DFT results

When Cs₃(B₁₂H₁₂)Br (space group #166) (temp. 300 K) is calculated with r2SCAN, the isochoric heat capacity is 1.32 MJ/(m³ K) and the heat capacity weighted anharmonic linewidth percent of frequency is 3.0.
We ran PBEsol0 on the neutral rubidium vacancy (V_Rb) (site 2 of 3) in Rb₃KCu₂P₂ (space group #6) (32-atom supercell) and found that its calculated widest gap near the Fermi level is 1.430 eV and its largest spin moment on one atom is 0.103 μB.